CdSe [Fm-3m]
functional: PET-OMat-S (machine-learned potential)
unit-cell volume (8 atoms): 189.9 Å³

rock-salt EuS [Fm-3m]
functional: optB86b-vdW
unit-cell volume: 193.8 Å³
number of atoms in the cell: 8
volume per atom: 24.23 Å³

Zn2PtO4 [Imma]
functional: GGA-PBE
unit-cell volume (Z = 4): 325.4 Å³

Bi3Se4Br [C2/m, monoclinic]
functional: r2SCAN+rVV10
unit-cell volume: 921.3 Å³
number of atoms in the cell: 32